First-principles data

rhombohedral BaRhCu2 in R-3m, No. 166 | MACE-MPA-0 (machine-learned potential) (remark: without LO-TO splitting) | highest-frequency Γ mode without LO–TO splitting 193 1/cm
tetragonal MnSnO4 in I41md, No. 109 | r2SCAN+U | modulus of elasticity in shear 102 GPa | Young's modulus E 265 GPa
LuMoO4 in C2/c | r2SCAN+U+rVV10 (remark: without LO-TO splitting) | highest-frequency Γ mode without LO–TO splitting 813 1/cm
BaCrF5 in P212121 | r2SCAN+U | elastic stiffness C11 55.2 GPa | elastic stiffness C12 37.2 GPa | elastic stiffness C13 29.5 GPa | elastic stiffness C22 79.1 GPa | elastic stiffness C23 37.7 GPa | elastic stiffness C33 125 GPa
monoclinic NbVC (010) in C2/m, No. 12, 7.5 Å film | DFT-HSE06 | calculated band gap 0.00 eV
zircon-type tantalum orthoborate | r2SCAN (on a learned potential's structures, which DFT didn't relax again where its forces were small, with any size correction from that potential's own relaxations) | interstitial H migration barrier along the lowest-energy path 0.565 eV
orthorhombic La2Rh2Ir3B4 in Fmmm, No. 69 | DFT-r2SCAN | N(E_F) with SOC 0.28 per eV per atom | cohesive energy with SOC 6.42 eV/atom
rhombohedral Cs3CeAc3S8 in R-3m, No. 166 | r2SCAN+rVV10 | Ac 5f orbital occupancy per atom 0.5 | actinium 5f band centre (filled states only, valence band top at zero) -1.84 eV | S 3p orbital occupancy per atom 4.8 | sulfur 3p band centre (filled states only, valence band top at zero) -0.91 eV